Calculated properties

1. Pb₂MnO₄ [P-42₁c]: PBEsol cell volume V (56 atoms) 832.7 Å³
2. LaAg₂Sb₂ [P4/nmm]: r2SCAN+rVV10 conventional cell volume 252.1 Å³, number of formula units Z 2
3. GaAlN₂ [R3m]: PBEsol volume of the conventional unit cell (hexagonal axes) 131.1 Å³, number of formula units Z 3
4. W₂CoNiAl₄ [P4/mmm]: r2SCAN unit-cell volume 107.1 Å³, number of formula units Z 1
5. Nb₃VMoC₅ [Cm]: HSE06 cell volume V (Z = 2) 208.8 Å³
6. AuMn [Pm-3m]: LDA (remark: not the ground state) cell volume (Z = 1) 30.06 Å³
7. Pb2Zr2N3F3 [Pmmm]: r2SCAN volume of the conventional unit cell 150.7 Å³, number of atoms in the cell 10
8. SnPb₃F₁₂ [P4/mmm]: r2SCAN conventional cell volume (16 atoms) 355.1 Å³, volume per atom 22.19 Å³
9. Ti₅Mo₄Fe [P4/mmm]: SevenNet-l3i5 (machine-learned potential) volume of the unit cell 152.8 Å³, number of formula units Z 1, volume per atom 15.28 Å³
10. LaSeO [Cmce]: MACE-MPA-0 (machine-learned potential) unit cell volume 503.1 Å³, number of atoms in the cell 24
11. C₁₇H₁₂BrCl₄NO₂ [P2₁]: r2SCAN+rVV10 unit cell volume 891.0 Å³, number of formula units Z 2
12. RbCu₂Zn₂As₃ [P-4m2]: PBEsol unit-cell volume (8 atoms) 161.8 Å³
13. Ge₅SiC₄ [Cm]: PBEsol unit cell volume 279.7 Å³, number of formula units Z 2
14. Ge₂Si₉C [P3m1]: GFN1-xTB (tight binding) cell volume V (Z = 1) 249.1 Å³, volume per atom 20.76 Å³
15. NbMo [Pm-3m]: MS2 unit cell volume 32.99 Å³, number of atoms in the cell 2
16. AgIn₅Te₈ [P-42m]: PBEsol conventional cell volume (Z = 1) 478.1 Å³, volume per atom 34.15 Å³
17. NaCu₄P₂ [R-3m]: r2SCAN volume of the conventional unit cell (hexagonal axes) 314.6 Å³, number of formula units Z 3
18. niobium monophosphide [P6₃/mmc]: PBEsol unit cell volume (4 atoms) 62.05 Å³
19. Mo₂Al [Cmcm]: LDA volume of the conventional unit cell (12 atoms) 177.4 Å³
20. K₂In₃ [I4/mmm]: r2SCAN+rVV10 unit cell volume 700.0 Å³, number of atoms in the cell 20
21. BeB2CN4 [Cm]: r2SCAN+rVV10 unit cell volume (Z = 2) 141.1 Å³
22. orthorhombic perovskite lanthanum gallium oxide: HSE06 unit cell volume (Z = 4) 236.4 Å³
23. Ba3Fe2CuO8 [Pmmm]: PBEsol cell volume (14 atoms) 177.5 Å³
24. VPd [P4/mmm]: r2SCAN+SOC unit cell volume 27.73 Å³, number of atoms in the cell 2, volume per atom 13.87 Å³
25. C₁₀H₅FO₃ [P-1]: r2SCAN+rVV10 cell volume (38 atoms) 367.5 Å³
26. Ta₃Cr₄ [I4/mmm]: r2SCAN conventional cell volume 198.5 Å³, number of formula units Z 2, volume per atom 14.18 Å³
27. ScZn₅ [C2/m]: r2SCAN cell volume (Z = 2) 188.4 Å³
28. cubic K2TeCl6 [Fm-3m]: r2SCAN+rVV10 cell volume (36 atoms) 1010 Å³
29. Hf₂AlN [R3m]: vdW-DF2 conventional cell volume (hexagonal axes, Z = 3) 198.7 Å³
30. Swarts reagent [Ama2]: r2SCAN+D4 conventional cell volume 255.0 Å³, number of atoms in the cell 16
31. In₆AsP₅ [P31m]: PBEsol conventional cell volume (Z = 1) 309.9 Å³
32. CoSn [R-3m]: r2SCAN conventional cell volume (hexagonal axes) 1456 Å³, number of atoms in the cell 72, volume per atom 20.22 Å³